Calculations on paramelaconite (Cu4O3) with DFT-PBEsol yield a formation energy of -0.50 eV/atom.
Calculations on Heusler MnPd2Sn with DFT-r2SCAN yield a formation energy of -0.54 eV/atom.
Calculations on In2AlBSb4 in Amm2 with DFT-r2SCAN yield a formation energy of 0.06 eV/atom.
Calculations on triclinic Ba2B10O17 in P-1, #2 with vdW-DF3-opt2 yield a formation energy of -2.73 eV/atom.
Calculations on CaLa2IrO6 in P21/m with DFT-r2SCAN yield a formation energy of -2.75 eV/atom.
Calculations on hexagonal NaMg4Al in P-6m2, #187 with r2SCAN+rVV10 yield a formation energy of 0.08 eV/atom.
With DFT-r2SCAN, we obtain for monoclinic Ba5Bi6O18 in C2/c, #15 a formation energy of -1.83 eV/atom.
With HSE06+D3(BJ), we obtain for a 2D sheet of monoclinic Zr2VS4Te2 in Cm, #8 (1L) (remark: doubtful: it includes the strain energy of another functional's geometry) a formation energy of -1.19 eV/atom.